Calculated properties

With DFT-r2SCAN, we obtain for Ga2ZnGeN4 in Pmn2_1, orthorhombic (temperature: 300) a lattice thermal conductivity in r2SCAN at 300 K in the best direction of 98.01 W/(m K), a mean lattice thermal conductivity with one isotope of each element at 300 K by the Boltzmann equation in r2SCAN of 100.92 W/(m K), a share of the heat-carrying phonons' scattering that is by four-phonon collisions at 300 K by the Boltzmann equation in r2SCAN of 3.7 %, a free path beyond which half of the heat is carried at 300 K by the Boltzmann equation in r2SCAN of 584.4 nm, a lattice thermal conductivity along a at 300 K by the Boltzmann equation in r2SCAN of 89.18 W/(m K) and a lattice thermal conductivity along b at 300 K by the Boltzmann equation in r2SCAN of 90.49 W/(m K).
Calculations on Sn3Ba2O8 in C2/m, monoclinic with DFT-r2SCAN yield a lattice thermal conductivity in r2SCAN at 300 K in the best direction of 8.08 W/(m K).